DFT results

## MgTl₃ (space group No. 44)
DFT-r2SCAN results
cell volume: 218.9 Å³
number of atoms in the cell: 8

## SrBi2SnO6 (space group R3)
DFT-PBEsol results
cell volume (hexagonal axes): 463.5 Å³
number of atoms in the cell: 30